DFT results

r²SCAN+SOC gives Cs2CuNiCl6 (space group No. 164) (remark: another spin order may be lower) a net magnetic moment of 3.00 μB/formula unit.